Simulation summary

Task: estimate the mBEEF result for magnesium zinc phosphide (MgZnP) (C2/m).
Answer: conventional cell volume 221.3 Å³ and number of formula units Z 4

Q: What does r2SCAN give for Zr<sub>2</sub>Tl intermetallic (I4/mcm)?
A: The unit cell volume (12 atoms) is 279.7 Å³.

Task: estimate the r²SCAN+D4 result for lithium aluminum telluride (Pmc2<sub>1</sub>).
Answer: cell volume V 237.3 Å³ and number of formula units Z 2

Task: estimate the r²SCAN+D3(BJ) result for C4H8N2OS (P21/c).
Answer: unit-cell volume (Z = 4) 611.4 Å³

Q: What does PBE give for CuPt-ordered InAlP<sub>2</sub>?
A: The unit-cell volume (hexagonal axes) is 282.2 Å³ and the number of atoms in the cell is 12.

Task: estimate the r²SCAN+D3(BJ)-ATM result for tantalum niobium selenide (TaNbSe<sub>5</sub>) (P1).
Answer: cell volume V 555.4 Å³ and number of atoms in the cell 21

Task: estimate the BLYP result for SrTiNi2Sb2 (R3m).
Answer: unit cell volume (hexagonal axes, 18 atoms) 406.6 Å³ and volume per atom 22.59 Å³

Q: What does PBE give for CSi3 (C2/m)?
A: The cell volume V (Z = 4) is 238.2 Å³ and the volume per atom is 14.89 Å³.

Task: estimate the r²SCAN+U+rVV10 result for lutetium trifluoride (R-3c).
Answer: unit-cell volume (hexagonal axes) 386.2 Å³ and number of formula units Z 6

Q: What does r2SCAN give for Ti<sub>6</sub>NbRh<sub>5</sub> intermetallic (Immm)?
A: The unit cell volume (Z = 2) is 359.8 Å³.

Q: What does PET-OMat-S (machine-learned potential) give for NaCrTe2 (R-3m)?
A: The unit cell volume (hexagonal axes, 12 atoms) is 377.9 Å³.

Q: What does LDA give for CdYSn<sub>2</sub> intermetallic (P4/mmm)?
A: The unit cell volume (Z = 1) is 92.67 Å³.

Task: estimate the r2SCAN result for silicon carbide (Pbca).
Answer: unit cell volume (Z = 8) 172.3 Å³

Task: estimate the PBEsol result for Mg2ScAg (P4/mmm).
Answer: unit cell volume 80.66 Å³ and number of atoms in the cell 4

Task: estimate the r2SCAN result for Mg<sub>3</sub>Pt intermetallic (P6<sub>3</sub>/mmc).
Answer: unit cell volume (Z = 2) 151.4 Å³

Task: estimate the r2SCAN result for CaPt<sub>4</sub>Ag intermetallic (F-43m).
Answer: cell volume 428.2 Å³ and number of formula units Z 4

Task: estimate the r2SCAN result for YNi<sub>2</sub>Al<sub>5</sub> intermetallic (Immm).
Answer: conventional cell volume 258.2 Å³ and number of formula units Z 2

Q: What does r2SCAN give for Nb<sub>7</sub>Pd<sub>4</sub>Pt<sub>12</sub>Au<sub>4</sub> intermetallic (C2/m)?
A: The volume of the unit cell (54 atoms) is 859.1 Å³.

Task: estimate the r²SCAN+D3(BJ) result for BaAgBi (P63/mmc).
Answer: unit cell volume (Z = 2) 196.0 Å³ and volume per atom 32.67 Å³

Q: What does PET-MAD-S 1.6+D3(BJ) (machine-learned potential) give for carbon disulphide (P4<sub>2</sub>/mnm) (remark: doubtful: it relaxed to a cell whose proportions differ from the given one's by over 8%)?
A: The unit-cell volume is 159.5 Å³ and the number of formula units Z is 2.

Q: What does r2SCAN give for YMg<sub>2</sub>Pt intermetallic (Cmcm)?
A: The unit cell volume is 348.6 Å³ and the number of formula units Z is 4.

Task: estimate the r2SCAN result for magnesium titanium tungsten nitride (MgTiW<sub>3</sub>N<sub>6</sub>) (P1).
Answer: cell volume V (Z = 1) 113.3 Å³ and volume per atom 10.30 Å³

Task: estimate the r2SCAN result for HgGa2As2 (Cmmm).
Answer: conventional cell volume (10 atoms) 208.1 Å³

Q: What does PET-OMAD-S (machine-learned potential) give for lead hafnium sulfide (PbHfS<sub>3</sub>) (Pm-3m)?
A: The volume of the unit cell (5 atoms) is 117.5 Å³.

Q: What does r2SCAN give for NbRhSn intermetallic (F-43m)?
A: The volume of the conventional unit cell is 234.4 Å³, the number of formula units Z is 4 and the volume per atom is 19.53 Å³.

Task: estimate the r²SCAN+rVV10 result for zinc aluminum telluride (P-42m).
Answer: volume of the unit cell 211.5 Å³ and number of formula units Z 1

Task: estimate the PBEsol result for AlVO4 (C2/m).
Answer: unit-cell volume 254.8 Å³ and number of formula units Z 4

Q: What does r²SCAN+rVV10 give for aluminum tantalum tungsten oxide (AlTaWO<sub>7</sub>) (Cc)?
A: The unit cell volume (Z = 4) is 422.4 Å³.

Task: estimate the r2SCAN result for aluminum zirconium nitride (AlZr<sub>4</sub>N<sub>3</sub>) (P6<sub>3</sub>/mmc).
Answer: conventional cell volume 227.4 Å³ and number of formula units Z 2

Q: What does PET-OMat-S (machine-learned potential) give for zirconium vanadium nitride (ZrV<sub>2</sub>N) (P4/nmm)?
A: The volume of the unit cell is 105.3 Å³ and the number of formula units Z is 2.

Q: What does PBEsol give for intermetallic VMnPt₄Al₂ (P4mm, #99)?
A: The unit-cell volume (Z = 1) is 113.8 Å³ and the volume per atom is 14.23 Å³.

Task: estimate the PBEsol result for Pb4Zn3Te7 (R3m).
Answer: unit-cell volume (hexagonal axes, 42 atoms) 1195 Å³